When ordered Sc2Se2.5S0.5 (No. 12) (at 300 K) is calculated with r²SCAN, the single-grain lattice thermal conductivity κ_l (a axis, 100 nm grain) is 1.9 W/mK, the lattice contribution to the thermal conductivity along b within one grain of size 100 nm is 4.2 W/mK and the phonon thermal conductivity in the c direction inside one 100 nm grain is 1.3 W/mK.